{"compound": "cubic SnTe (100) covered by wurtz-stannite Cu2ZnSiS4 (110)", "method": "r2SCAN+rVV10 with HSE06 band edges", "valence offset (film less substrate) [eV]": -0.922, "conduction offset (film less substrate) [eV]": 1.52}
{"compound": "tetragonal CdZnTe2 (100) [zincblende (110)] covered by cubic InSb (110), fit 3", "method": "r2SCAN+rVV10 with HSE06 band edges", "remark": "this method missed its lab check", "valence offset (film less substrate) [eV]": 0.76, "conduction offset (film less substrate) [eV]": -0.68}
{"compound": "cubic MgSe (100) covered by cubic CeO2 (111)", "method": "r2SCAN+rVV10 with HSE06 band edges", "valence offset (film less substrate) [eV]": -2.41, "conduction offset (film less substrate) [eV]": -1.47}
{"compound": "I4/mmm Ba2ZrO4(001) on Fd-3m Si(100)", "method": "r2SCAN+rVV10 with HSE06 band edges", "valence offset (film less substrate) [eV]": -3.33, "conduction offset (film less substrate) [eV]": 0.166}
{"compound": "Pm-3m SrTiO3(100) on F-43m ZnSe(100), fit 2", "method": "r2SCAN+rVV10 with HSE06 band edges", "valence offset (film less substrate) [eV]": -1.57, "conduction offset (film less substrate) [eV]": -0.572}
{"compound": "P21/m ZrS3(001) on Fm-3m PbS(110)", "method": "r2SCAN+rVV10 with HSE06 band edges", "valence offset (film less substrate) [eV]": -1.80}
{"compound": "cubic PbS (100) covered by cubic MgAl2O4 (100)", "method": "r2SCAN+rVV10 with HSE06 band edges", "valence offset (film less substrate) [eV]": -2.65}
{"compound": "cubic GaAs (110) covered by cubic CeO2 (110)", "method": "r2SCAN+rVV10 with HSE06 band edges", "valence offset (film less substrate) [eV]": -2.63, "conduction offset (film less substrate) [eV]": -0.462}
{"compound": "cubic LaAlO3 (110) covered by cubic InAs (110)", "method": "r2SCAN+rVV10 with HSE06 band edges", "valence offset (film less substrate) [eV]": 2.65, "conduction offset (film less substrate) [eV]": -1.93}
{"compound": "cubic CuCl (110) covered by cubic MgS (100)", "method": "r2SCAN+rVV10 with HSE06 band edges", "valence offset (film less substrate) [eV]": -0.924, "conduction offset (film less substrate) [eV]": 0.547}
{"compound": "rhombohedral Y6WO12 (10-11) covered by triclinic In4Sn3O12 (001)", "method": "r2SCAN+rVV10 with HSE06 band edges", "valence offset (film less substrate) [eV]": -0.50, "conduction offset (film less substrate) [eV]": -2.14}
{"compound": "cubic CdS (100) covered by zinc-blende ZnTe (100), fit 2", "method": "r2SCAN+rVV10 with dielectric-dependent hybrid r2SCAN band edges", "valence offset (film less substrate) [eV]": 1.51}